We ran r2SCAN+U on angelellite (Fe₄O₁₁As₂) and found that its band-gap shift per unit pressure is -11.7 meV/GPa, its calculated change in band gap per unit volumetric strain is 1.50 eV, its calculated logarithmic volume derivative of the minimum direct bandgap is 1.17 eV, its logarithmic volume derivative of the magnetic moment is 0.08 and its K is 128 GPa.
When monoclinic Sb₂Te₂O₇ (space group No. 12) is calculated with r2SCAN+rVV10, the band-gap shift per unit pressure is -20.7 meV/GPa, the calculated change in band gap per unit volumetric strain is 0.67 eV, the calculated logarithmic volume derivative of the minimum direct bandgap is 0.82 eV and the K is 32.5 GPa.
When monoclinic WMnSr₂O₆ (space group No. 12) is calculated with r2SCAN+U, the band-gap shift per unit pressure is -50.1 meV/GPa, the calculated change in band gap per unit volumetric strain is 6.97 eV, the calculated logarithmic volume derivative of the minimum direct bandgap is 7.04 eV, the logarithmic volume derivative of the magnetic moment is 0.11 and the K is 139 GPa.
We ran r2SCAN+U on orthorhombic Mn₃TeO₈ (space group No. 36) and found that its band-gap shift per unit pressure is -1.2 meV/GPa, its calculated change in band gap per unit volumetric strain is 0.14 eV, its calculated logarithmic volume derivative of the minimum direct bandgap is 0.14 eV, its logarithmic volume derivative of the magnetic moment is 0.28 and its K is 121 GPa.
We ran r2SCAN+U on cubic Sc₄Mn₃LaO₁₂ (space group No. 204) and found that its band-gap shift per unit pressure is 19.3 meV/GPa, its calculated change in band gap per unit volumetric strain is -3.64 eV, its calculated logarithmic volume derivative of the minimum direct bandgap is -3.64 eV, its logarithmic volume derivative of the magnetic moment is 0.28 and its K is 189 GPa.
We ran r2SCAN+rVV10 on trigonal YbI₂ (space group No. 164) and found that its band-gap shift per unit pressure is -130 meV/GPa, its calculated change in band gap per unit volumetric strain is 1.91 eV, its calculated logarithmic volume derivative of the minimum direct bandgap is 1.82 eV and its K is 14.7 GPa.
When tetragonal ZnNa₂P₂O₇ (space group No. 136) is calculated with DFT-r2SCAN, the band-gap shift per unit pressure is 53.2 meV/GPa, the calculated change in band gap per unit volumetric strain is -3.08 eV, the calculated logarithmic volume derivative of the minimum direct bandgap is -3.08 eV and the K is 57.9 GPa.
When C24H24I2S2Si2 (space group P-1) is calculated with r2SCAN+rVV10, the band-gap shift per unit pressure is -207 meV/GPa, the calculated change in band gap per unit volumetric strain is 2.12 eV, the calculated logarithmic volume derivative of the minimum direct bandgap is -1.35 eV and the K is 10.3 GPa.
We ran r2SCAN+rVV10 on monoclinic BaC₂O₄·2H₂O (space group No. 14) and found that its band-gap shift per unit pressure is -31.3 meV/GPa, its calculated change in band gap per unit volumetric strain is 1.34 eV, its calculated logarithmic volume derivative of the minimum direct bandgap is 1.18 eV and its K is 42.8 GPa.
When LaAg3(CN)6·3H2O (space group P63/mcm) is calculated with r2SCAN+rVV10, the band-gap shift per unit pressure is -186 meV/GPa, the calculated change in band gap per unit volumetric strain is 4.28 eV, the calculated logarithmic volume derivative of the minimum direct bandgap is 4.28 eV and the K is 23.0 GPa.
We ran DFT-r2SCAN on marcasite-type NiSe₂ and found that its band-gap shift per unit pressure is -33.1 meV/GPa, its calculated change in band gap per unit volumetric strain is 2.56 eV, its calculated logarithmic volume derivative of the minimum direct bandgap is 1.42 eV, its logarithmic volume derivative of the magnetic moment is 0.85 and its K is 77.5 GPa.
We ran DFT-r2SCAN on orthorhombic KGdCO₃F₂ (space group No. 70) and found that its band-gap shift per unit pressure is 67.2 meV/GPa, its calculated change in band gap per unit volumetric strain is -5.20 eV, its calculated logarithmic volume derivative of the minimum direct bandgap is -5.49 eV, its logarithmic volume derivative of the magnetic moment is 0.01 and its K is 77.3 GPa.
When tetragonal ScLaO₃ (space group No. 140) is calculated with DFT-r2SCAN, the band-gap shift per unit pressure is -2.5 meV/GPa, the calculated change in band gap per unit volumetric strain is 0.42 eV, the calculated logarithmic volume derivative of the minimum direct bandgap is 0.42 eV and the K is 165 GPa.
We ran DFT-r2SCAN on monoclinic RhLa₂SrO₆ (space group No. 14) and found that its band-gap shift per unit pressure is -12.7 meV/GPa, its calculated change in band gap per unit volumetric strain is 1.72 eV, its calculated logarithmic volume derivative of the minimum direct bandgap is 1.05 eV, its logarithmic volume derivative of the magnetic moment is 0.13 and its K is 136 GPa.
When orthorhombic ordered Ba₀.₂Sr₀.₈S (space group No. 71) is calculated with r2SCAN+rVV10, the band-gap shift per unit pressure is -38.8 meV/GPa, the calculated change in band gap per unit volumetric strain is 2.03 eV, the calculated logarithmic volume derivative of the minimum direct bandgap is 2.15 eV and the K is 52.4 GPa.
We ran DFT-r2SCAN on CuCrZrS4 (space group P2/m) and found that its band-gap shift per unit pressure is -25.4 meV/GPa, its calculated change in band gap per unit volumetric strain is 1.79 eV, its calculated logarithmic volume derivative of the minimum direct bandgap is 1.79 eV, its logarithmic volume derivative of the magnetic moment is 0.26 and its K is 70.4 GPa.